Simulation summary

1. CaIrP₂Ru [I4̄m2]: r2SCAN meta-GGA electric field gradient Vzz at Ca -1.15 ×10²¹ V/m², EFG asymmetry (Ca) 0.00, magnitude of e²qQ/h at the Ca site 1.14 MHz, highest ν_NQR(Ca) 0.244 MHz, EFG asymmetry (Ru) 0.00
2. NdP₂Ru₂ [I4/mmm]: r2SCAN meta-GGA electric field gradient Vzz at Ru 2.29 ×10²¹ V/m², EFG asymmetry (Ru) 0.00, magnitude of e²qQ/h at the Ru site 25.5 MHz, highest ν_NQR(Ru) 7.64 MHz, electric field gradient Vzz at P 2.35 ×10²¹ V/m², EFG asymmetry (P) 0.00
3. Ca₂CrO₈Ta₂ [P1̄]: r2SCAN+U electric field gradient Vzz at Cr 2.19 ×10²¹ V/m², EFG asymmetry (Cr) 0.61, magnitude of e²qQ/h at the Cr site 7.95 MHz, highest ν_NQR(Cr) 4.21 MHz
4. Bi₂PSeSr₆ [P2₁/c]: r2SCAN+rVV10 electric field gradient Vzz at Bi -14.8 ×10²¹ V/m², EFG asymmetry (Bi) 0.56, magnitude of e²qQ/h at the Bi site 151 MHz, highest ν_NQR(Bi) 24.5 MHz, electric field gradient Vzz at P -2.06 ×10²¹ V/m², EFG asymmetry (P) 0.81
5. C20H14CuO10 [P-1]: r2SCAN+rVV10 electric field gradient Vzz at Cu -18.1 ×10²¹ V/m², EFG asymmetry (Cu) 0.22, magnitude of e²qQ/h at the Cu site 96.3 MHz, highest ν_NQR(Cu) 48.5 MHz
6. AgFO₄ [C2/m]: r2SCAN+rVV10 electric field gradient Vzz at Ag -15.9 ×10²¹ V/m², EFG asymmetry (Ag) 0.05, electric field gradient Vzz at O 14.8 ×10²¹ V/m², EFG asymmetry (O) 0.05, magnitude of e²qQ/h at the O site 9.18 MHz, highest ν_NQR(O) 2.75 MHz
7. I₅K₂P [I4mm]: r2SCAN+rVV10 electric field gradient Vzz at K -0.168 ×10²¹ V/m², EFG asymmetry (K) 0.09, magnitude of e²qQ/h at the K site 0.246 MHz, highest ν_NQR(K) 0.123 MHz, electric field gradient Vzz at P -2.99 ×10²¹ V/m², EFG asymmetry (P) 0.00
8. F₆K₂Ti [P3̄m1]: r2SCAN meta-GGA electric field gradient Vzz at K -0.153 ×10²¹ V/m², EFG asymmetry (K) 0.00, magnitude of e²qQ/h at the K site 0.222 MHz, highest ν_NQR(K) 0.111 MHz, electric field gradient Vzz at Ti 1.30 ×10²¹ V/m², EFG asymmetry (Ti) 0.00
9. BrEu₃O₄ [Cmcm]: r2SCAN meta-GGA electric field gradient Vzz at Br -6.51 ×10²¹ V/m², EFG asymmetry (Br) 0.83, magnitude of e²qQ/h at the Br site 48.6 MHz, highest ν_NQR(Br) 26.9 MHz
10. C8H10Br2N6O2Zn [P-1]: r2SCAN+rVV10 electric field gradient Vzz at Zn 3.52 ×10²¹ V/m², EFG asymmetry (Zn) 0.45, magnitude of e²qQ/h at the Zn site 10.4 MHz, highest ν_NQR(Zn) 3.00 MHz
11. MgIr3B [P-62m]: r2SCAN meta-GGA electric field gradient Vzz at Mg 0.94 ×10²¹ V/m², EFG asymmetry (Mg) 0.72, magnitude of e²qQ/h at the Mg site 4.53 MHz, highest ν_NQR(Mg) 1.25 MHz
12. RhSbY [P6̄2m]: r2SCAN meta-GGA electric field gradient Vzz at Y -2.16 ×10²¹ V/m², EFG asymmetry (Y) 0.86, electric field gradient Vzz at Sb 10.2 ×10²¹ V/m², EFG asymmetry (Sb) 0.88, magnitude of e²qQ/h at the Sb site 133 MHz, highest ν_NQR(Sb) 36.0 MHz
13. AsNaO₄Rb₂ [P2₁/m]: r2SCAN meta-GGA electric field gradient Vzz at Na 0.61 ×10²¹ V/m², EFG asymmetry (Na) 0.27, magnitude of e²qQ/h at the Na site 1.53 MHz, highest ν_NQR(Na) 0.774 MHz, electric field gradient Vzz at As -1.33 ×10²¹ V/m², EFG asymmetry (As) 0.61
14. ordered InTe₀.₅Se₀.₅ [I4₁/amd]: r2SCAN+rVV10 electric field gradient Vzz at In 5.50 ×10²¹ V/m², EFG asymmetry (In) 0.52, magnitude of e²qQ/h at the In site 103 MHz, highest ν_NQR(In) 16.7 MHz, electric field gradient Vzz at Te -6.65 ×10²¹ V/m², EFG asymmetry (Te) 0.00
15. IrMg₂Zn₂ [C2/c]: r2SCAN meta-GGA electric field gradient Vzz at Mg 1.99 ×10²¹ V/m², EFG asymmetry (Mg) 0.83, magnitude of e²qQ/h at the Mg site 9.57 MHz, highest ν_NQR(Mg) 2.60 MHz, electric field gradient Vzz at Zn 6.54 ×10²¹ V/m², EFG asymmetry (Zn) 0.76
16. Al₂Ir₂RhSnY₃ [Amm2]: r2SCAN meta-GGA electric field gradient Vzz at Sn -5.47 ×10²¹ V/m², EFG asymmetry (Sn) 0.17
17. Tl2LaMnBr8 [P-1]: r2SCAN+U+rVV10 electric field gradient Vzz at Tl 10.2 ×10²¹ V/m², EFG asymmetry (Tl) 0.11, electric field gradient Vzz at La 11.3 ×10²¹ V/m², EFG asymmetry (La) 0.41, magnitude of e²qQ/h at the La site 56.4 MHz, highest ν_NQR(La) 11.9 MHz
18. Sb₂ZnZr [P4/mmm]: r2SCAN meta-GGA electric field gradient Vzz at Zr -0.55 ×10²¹ V/m², EFG asymmetry (Zr) 0.00, magnitude of e²qQ/h at the Zr site 2.33 MHz, highest ν_NQR(Zr) 0.699 MHz, electric field gradient Vzz at Zn -6.53 ×10²¹ V/m², EFG asymmetry (Zn) 0.00
19. MgNi₂O₄ [I4₁/a]: r2SCAN+U electric field gradient Vzz at Mg -0.035 ×10²¹ V/m², magnitude of e²qQ/h at the Mg site 0.169 MHz, electric field gradient Vzz at Ni -4.64 ×10²¹ V/m², EFG asymmetry (Ni) 0.20, magnitude of e²qQ/h at the Ni site 18.2 MHz, highest ν_NQR(Ni) 9.15 MHz
20. Ge₆MgV₆ [P6/mmm]: r2SCAN meta-GGA electric field gradient Vzz at Mg -1.27 ×10²¹ V/m², EFG asymmetry (Mg) 0.00, magnitude of e²qQ/h at the Mg site 6.12 MHz, highest ν_NQR(Mg) 1.84 MHz, electric field gradient Vzz at V -6.49 ×10²¹ V/m², EFG asymmetry (V) 0.95
21. AsMnRh₂ [Immm]: r2SCAN meta-GGA electric field gradient Vzz at As 13.3 ×10²¹ V/m², EFG asymmetry (As) 0.47, magnitude of e²qQ/h at the As site 100 MHz, highest ν_NQR(As) 51.9 MHz
22. CaO₄Pu [R3̄m]: r2SCAN+U electric field gradient Vzz at Ca -2.13 ×10²¹ V/m², EFG asymmetry (Ca) 0.09, magnitude of e²qQ/h at the Ca site 2.10 MHz, highest ν_NQR(Ca) 0.450 MHz
23. Ba3PbTe4 [Pmmm]: r2SCAN+rVV10 electric field gradient Vzz at Pb 6.51 ×10²¹ V/m², EFG asymmetry (Pb) 0.33
24. orthorhombic MgSiN2 [Pna21]: r2SCAN meta-GGA electric field gradient Vzz at Mg -0.97 ×10²¹ V/m², EFG asymmetry (Mg) 0.81, magnitude of e²qQ/h at the Mg site 4.68 MHz, highest ν_NQR(Mg) 1.28 MHz, electric field gradient Vzz at Si 0.31 ×10²¹ V/m², EFG asymmetry (Si) 0.69
25. La₅NSn₂Te [P4/mmm]: r2SCAN+rVV10 electric field gradient Vzz at Te -16.2 ×10²¹ V/m², EFG asymmetry (Te) 0.00
26. Ga₂In₃Sn₃ [P1̄]: r2SCAN meta-GGA electric field gradient Vzz at Ga -5.10 ×10²¹ V/m², EFG asymmetry (Ga) 0.76, magnitude of e²qQ/h at the Ga site 21.1 MHz, highest ν_NQR(Ga) 11.5 MHz
27. ScMn4Si2 [Cmmm]: r2SCAN meta-GGA electric field gradient Vzz at Sc -0.81 ×10²¹ V/m², EFG asymmetry (Sc) 0.57, magnitude of e²qQ/h at the Sc site 4.32 MHz, highest ν_NQR(Sc) 0.895 MHz, electric field gradient Vzz at Si 1.09 ×10²¹ V/m², EFG asymmetry (Si) 0.08
28. Cr₂CsK₂O₈Yb [Cm]: r2SCAN+U electric field gradient Vzz at Cs -6.39 ×10²¹ V/m², EFG asymmetry (Cs) 0.04, magnitude of e²qQ/h at the Cs site 0.530 MHz, highest ν_NQR(Cs) 0.113 MHz
29. AsC₂InTi₄ [P6̄m2]: r2SCAN meta-GGA electric field gradient Vzz at As -11.1 ×10²¹ V/m², EFG asymmetry (As) 0.00, magnitude of e²qQ/h at the As site 83.6 MHz, highest ν_NQR(As) 41.8 MHz
30. AlVO4 [Cmcm]: r2SCAN meta-GGA electric field gradient Vzz at Al 0.72 ×10²¹ V/m², EFG asymmetry (Al) 0.55, magnitude of e²qQ/h at the Al site 2.56 MHz, highest ν_NQR(Al) 0.730 MHz, electric field gradient Vzz at V 2.29 ×10²¹ V/m², EFG asymmetry (V) 0.07
31. AgZr3S6 [R-3]: r2SCAN meta-GGA electric field gradient Vzz at Ag -0.40 ×10²¹ V/m², EFG asymmetry (Ag) 0.00, electric field gradient Vzz at S 2.74 ×10²¹ V/m², EFG asymmetry (S) 0.18, magnitude of e²qQ/h at the S site 4.60 MHz, highest ν_NQR(S) 2.31 MHz
32. Ni₂PtTa [I4̄m2]: r2SCAN meta-GGA electric field gradient Vzz at Ta -6.15 ×10²¹ V/m², EFG asymmetry (Ta) 0.00, magnitude of e²qQ/h at the Ta site 472 MHz, highest ν_NQR(Ta) 101 MHz